Simulation summary

crystal & symmetry & case & functional & result \\
\hline
Be1 Ge1 Zr1 & P6$_{3}$/mmc & - & DFT (r2SCAN) & formation energy relative to the convex hull 0.0 meV/atom; cohesive energy (E$_{coh}$) 5.17 eV per atom; D(E$_{F}$) 0.11 per eV per atom; bare Sommerfeld coefficient 0.81 mJ/(mol K²); density 6.33 g/cm³ \\
Ba1 Hg1 In3 & I4mm & - & DFT (r2SCAN) & formation energy relative to the convex hull 0.0 meV/atom; cohesive energy (E$_{coh}$) 2.45 eV per atom; D(E$_{F}$) 0.38 per eV per atom; bare Sommerfeld coefficient 4.40 mJ/(mol K²); density 7.70 g/cm³; formation energy E$_{f}$ calculated with spin–orbit coupling (SOC) -0.537 eV per atom \\
LaCe3Pm2N6 & C2/m & - & DFT (r2SCAN) & formation energy relative to the convex hull 3 meV/atom; D(E$_{F}$) 0.54 per eV per atom; bare Sommerfeld coefficient 15.1 mJ/(mol K²); density 7.73 g/cm³; net moment μ$_{net}$ not counting the promethium 4f electrons 0.00 μB per formula unit \\
NiSe & R-3m & on the lattice of NiTe & PBEsol+DMFT & Sommerfeld parameter γ 6.266 mJ/(mol K²) \\
Bi1 Ge2 Sr2 & P4/mbm & - & r2SCAN+rVV10 & formation energy relative to the convex hull 62 meV/atom; cohesive energy (E$_{coh}$) 3.61 eV per atom; D(E$_{F}$) 0.24 per eV per atom; bare Sommerfeld coefficient 2.85 mJ/(mol K²); density 6.19 g/cm³; formation energy E$_{f}$ calculated with spin–orbit coupling (SOC) -0.697 eV per atom \\
Ag3GaAl4 & Pmn21 & - & DFT (r2SCAN) & formation energy relative to the convex hull 106 meV/atom; cohesive energy (E$_{coh}$) 3.15 eV per atom; D(E$_{F}$) 0.33 per eV per atom; bare Sommerfeld coefficient 6.24 mJ/(mol K²); density 5.98 g/cm³ \\
ordered Zr$_{0.25}$Ti$_{0.75}$C & I4/mmm & - & PBEsol+DMFT & Sommerfeld parameter γ 0.692 mJ/(mol K²) \\
Ir2 Ni1 & Fmmm & - & PBEsol+DMFT & Sommerfeld parameter γ 8.445 mJ/(mol K²) \\
Na6 O6 W1 & R-3 & - & DFT (r2SCAN) & isochoric heat capacity C$_{V}$ at T = 50 K 34 J/(mol K); isochoric heat capacity C$_{V}$ at T = 100 K 112 J/(mol K); isochoric heat capacity C$_{V}$ at T = 200 K 217 J/(mol K); isochoric heat capacity C$_{V}$ at T = 298 K 264 J/(mol K); isochoric heat capacity C$_{V}$ at T = 600 K 307 J/(mol K); isochoric heat capacity C$_{V}$ at T = 1000 K 317 J/(mol K) \\
MgTaCo2 & Fm-3m & on the lattice of MgTaRu2 & PBEsol+DMFT & Sommerfeld parameter γ 23.952 mJ/(mol K²) \\
CaRhCoP2 & I-4m2 & at 4 GPa & PBEsol+DMFT & Sommerfeld parameter γ 10.130 mJ/(mol K²) \\
As2 Re1 Ti1 & Pmc2$_{1}$ & - & PBEsol+DMFT & Sommerfeld parameter γ 6.220 mJ/(mol K²) \\
B6 Nb5 & Cmmm & - & DFT (r2SCAN) & S$_{vib}$(50 K) 3 J/(mol K); S$_{vib}$(100 K) 25 J/(mol K); S$_{vib}$(200 K) 95 J/(mol K); S$_{vib}$(298 K) 162 J/(mol K); S$_{vib}$(600 K) 319 J/(mol K); S$_{vib}$(1000 K) 451 J/(mol K) \\
VRh2Ir & Cmcm & - & DFT (r2SCAN) & formation energy relative to the convex hull 0.0 meV/atom; cohesive energy (E$_{coh}$) 6.14 eV per atom; D(E$_{F}$) 0.48 per eV per atom; bare Sommerfeld coefficient 4.52 mJ/(mol K²); density 13.77 g/cm³; formation energy E$_{f}$ calculated with spin–orbit coupling (SOC) -0.473 eV per atom \\
Ti2Ag3 & I4/mmm & at 5 GPa & PBEsol+DMFT & Sommerfeld parameter γ 24.140 mJ/(mol K²) \\
Fe3 Ni1 Si4 & R3 & under 7.5 GPa pressure & PBEsol+DMFT & Sommerfeld parameter γ 32.728 mJ/(mol K²) \\